Simulation summary

[GGA-PBEsol] NbVRh2In (space group I4mm): volume of the unit cell = 155.6 Å³, number of formula units Z = 2
[PET-OMAD-S (machine-learned potential)] HfNb2N (space group P4/nmm): unit-cell volume (Z = 2) = 117.6 Å³
[PET-MAD-S 1.6+D3(BJ) (machine-learned potential)] BeCd2SeTe2 (space group Imm2): unit cell volume (Z = 2) = 335.0 Å³
[r²SCAN+rVV10] TlCuThTe3 (space group Cmcm): volume of the conventional unit cell (24 atoms) = 762.5 Å³
[HSE] BiTiNbO6 (space group P1): volume of the unit cell = 241.2 Å³, number of formula units Z = 2
[r²SCAN] Fe7Pt (space group Pmmm): cell volume V = 98.90 Å³, number of formula units Z = 1
[SevenNet-l3i5+D3(BJ) (machine-learned potential)] La2PbI2 (space group P-3m1): unit-cell volume = 191.1 Å³, number of atoms in the cell = 5
[BLYP] SrGaAlS4 (space group P4/nbm): unit cell volume (14 atoms) = 363.8 Å³
[r²SCAN] W5Re2C7 (space group P-6m2): cell volume V = 144.1 Å³, number of atoms in the cell = 14, volume per atom = 10.29 Å³
[r²SCAN] ReRu2IrSi6 (space group Pbcn): unit-cell volume (Z = 4) = 561.2 Å³, volume per atom = 14.03 Å³
[HSE] SrLuAuS3 (space group Cmcm): unit cell volume = 537.1 Å³, number of atoms in the cell = 24
[LDA] V6AgNi (space group Pm-3): cell volume V (Z = 1) = 101.7 Å³
[r²SCAN] BeCdZn2P4 (space group Pc): cell volume (Z = 2) = 276.0 Å³, volume per atom = 17.25 Å³
[r²SCAN+rVV10] YGaS3 (space group Cmcm): unit cell volume = 434.8 Å³, number of formula units Z = 4, volume per atom = 21.74 Å³
[LAK] ordered TiSi0.5Ge0.5 (space group C2/m): conventional cell volume (8 atoms) = 124.4 Å³, volume per atom = 15.55 Å³
[PBE+U] Pb2FeV2O8 (space group P21/m): unit cell volume = 411.1 Å³, number of atoms in the cell = 26
[SevenNet-l3i5 (machine-learned potential)] full-Heusler TiFe2Si: unit cell volume = 184.4 Å³, number of formula units Z = 4
[GGA-PBEsol] matlockite (PbFCl) (space group P4/nmm): cell volume V = 118.5 Å³, number of formula units Z = 2
[r²SCAN+U] CuCoB2O5 (space group P21/c): unit cell volume (Z = 4) = 356.8 Å³, volume per atom = 9.910 Å³
[r²SCAN+rVV10] SrAlPd2Ga (space group I-4m2): unit-cell volume (Z = 2) = 199.8 Å³
[HSEsol] Ca2Si3O8 (space group P21/c): volume of the unit cell (52 atoms) = 704.6 Å³
[MACE-MPA-0+D3(BJ) (machine-learned potential)] NaLiScSbS4 (space group P2/m): unit cell volume (8 atoms) = 156.0 Å³, volume per atom = 19.50 Å³
[MACE-MPA-0 (machine-learned potential)] Rb2NaLiZn2O4 (space group Cm): unit-cell volume = 321.4 Å³, number of formula units Z = 2, volume per atom = 16.07 Å³
[r²SCAN] Pm4Bi2O9 (space group C2/m): cell volume = 458.4 Å³, number of atoms in the cell = 30